First-principles data

[DFT (r2SCAN)] intermetallic LaRh₂Bi₂ (space group P4/nmm): hull distance = 26 meV/atom, cohesive energy = 4.46 eV/atom, DOS at the Fermi level = 0.58 per eV per atom, bare linear specific-heat coefficient γ_b = 6.80 mJ/(mol K²), theoretical density = 10.72 g/cc, formation energy per atom including spin-orbit coupling = -0.534 eV/atom
[DFT (r2SCAN)] intermetallic SrAu₄ (space group I4/mmm): hull distance = 61 meV/atom, cohesive energy = 3.58 eV/atom, DOS at the Fermi level = 0.26 per eV per atom, bare linear specific-heat coefficient γ_b = 3.10 mJ/(mol K²), theoretical density = 13.25 g/cc, formation energy per atom including spin-orbit coupling = -0.470 eV/atom
[PBEsol+DMFT] calcium manganese germanide (CaMn₄Ge₆) (space group I4̄2m): γ = 114.7 mJ/(mol K²)
[PET-OMAD-S (machine-learned potential)] Si₂SO₃ (space group C2): average linear thermal expansion coefficient at 300 K = 9.069 ppm/K, Grüneisen coefficient at a temperature of 300 K = 0.415, Cp (300 K) = 99.12 J/(mol K), standard entropy at 298.15 K = 101.46 J/(mol K)
[DFT (r2SCAN)] intermetallic Mg₂AuGa₃ (space group Pmm2): hull distance = 46 meV/atom, cohesive energy = 2.81 eV/atom, DOS at the Fermi level = 0.27 per eV per atom, bare linear specific-heat coefficient γ_b = 3.84 mJ/(mol K²), theoretical density = 6.89 g/cc, formation energy per atom including spin-orbit coupling = -0.261 eV/atom
[PBEsol+DMFT] V10Mo (space group C2/m), (100) surface, 10.6 Å film: γ = 54.33 mJ/(mol K²)
[r²SCAN+rVV10] amorphous Sb19As9Se72 (remark: a learned potential made the glass): S_vib(300 K) = 5.33 k_B per atom, vibrational zero-point energy = 23.3 meV/atom
[DFT (r2SCAN)] scandium chromium phosphide (ScCrP) (space group P6̄2m): hull distance = 151 meV/atom, cohesive energy = 4.61 eV/atom, DOS at the Fermi level = 0.48 per eV per atom, bare linear specific-heat coefficient γ_b = 3.39 mJ/(mol K²), theoretical density = 4.70 g/cc
[DFT (r2SCAN)] intermetallic Pd₂In₂Al (space group P3̄m1): hull distance = 39 meV/atom, cohesive energy = 3.94 eV/atom, DOS at the Fermi level = 0.24 per eV per atom, bare linear specific-heat coefficient γ_b = 2.80 mJ/(mol K²), theoretical density = 8.46 g/cc
[DFT (r2SCAN)] Li3Pu2ZrS6 (space group C2/m): hull distance = 37 meV/atom, cohesive energy = 4.73 eV/atom, DOS at the Fermi level = 0.40 per eV per atom, bare linear specific-heat coefficient γ_b = 11.4 mJ/(mol K²), theoretical density = 5.37 g/cc, formation energy per atom including spin-orbit coupling = -1.832 eV/atom
[DFT (r2SCAN)] intermetallic In₁₂GaBi₃ (space group P4/mmm): cohesive energy = 2.36 eV/atom, DOS at the Fermi level = 0.48 per eV per atom, bare linear specific-heat coefficient γ_b = 18.2 mJ/(mol K²), theoretical density = 7.87 g/cc, formation energy per atom including spin-orbit coupling = 0.047 eV/atom
[DFT (r2SCAN)] zirconium vanadium boride (ZrV₂B₂) (space group I4/mmm): hull distance = 61 meV/atom, cohesive energy = 6.17 eV/atom, DOS at the Fermi level = 0.42 per eV per atom, bare linear specific-heat coefficient γ_b = 4.95 mJ/(mol K²), theoretical density = 6.13 g/cc